DFT results

At the r²SCAN+rVV10 level, Sr2AuP2 (C2/m) shows a bulk modulus B of 63 GPa.
Experiment gives FeO (Fm-3m) a bulk modulus of 153 GPa (wüstite, 298 K, isothermal, K' fixed at 4). At the r²SCAN+U level, FeO (Fm-3m) shows a bulk modulus B of 159 GPa.
According to r²SCAN, TiW2Os (F-43m) has a bulk modulus B of 291 GPa.
According to r²SCAN, potassium hexafluorotechnetate(IV) (P-3m1) has a bulk modulus B of 33 GPa.
According to r²SCAN, YAg6F12 (R-3) has a bulk modulus B of 61 GPa.
At the r²SCAN+U level, RbAg2FeV2O8 (P-3) shows a bulk modulus B of 96 GPa.
According to PET-OMAD-S (machine-learned potential), MgTiRhIn (F-43m) has a bulk modulus B of 125 GPa.
According to r²SCAN, Y2Zn17 (P6_3/mmc) has a bulk modulus B of 95 GPa.
At the r²SCAN level, IrGa2 (Cmcm) shows a bulk modulus B of 180 GPa.
At the r²SCAN+U level, Na4CoO3 (Cc) shows a bulk modulus B of 52 GPa.
According to r²SCAN+rVV10, vanadium dioxyfluoride (Pnma) has a bulk modulus B of 38 GPa.
At the r²SCAN+rVV10 level, C12H10O16Tb2 (P-1) shows a bulk modulus B of 48 GPa.
At the PBEsol level, Hf2Ti3Mn (R-3m) shows a bulk modulus B of 133 GPa.
According to r²SCAN+rVV10, Ag2SiSe3 (Cmc2_1) has a bulk modulus B of 47 GPa.
At the r²SCAN+rVV10 level, C5H4N2O4Zn (P21/c) shows a bulk modulus B of 33 GPa.
At the PBEsol level, ScZr3 (P4/mmm) shows a bulk modulus B of 82 GPa.
At the PBEsol level, IrIn5 (I4/mcm) shows a bulk modulus B of 80 GPa.
At the r²SCAN level, Ti2CrPd (Fm-3m) shows a bulk modulus B of 177 GPa.
At the r²SCAN+U+rVV10 level, RbWOBr4 (C2/m) shows a bulk modulus B of 27 GPa.
At the r²SCAN+rVV10 level, C5H4N2O5Pb (P2_1/c) shows a bulk modulus B of 25 GPa.
According to r²SCAN, BaSr2LaPd (P4/mmm) has a bulk modulus B of 23 GPa.
At the r²SCAN+U level, VSiO3 (C2/c) shows a bulk modulus B of 148 GPa.
According to r²SCAN+U, vanadyl selenite (P2_1/c) has a bulk modulus B of 61 GPa.
According to PBEsol, Sc2ZrGaO (P4/mmm) has a bulk modulus B of 126 GPa.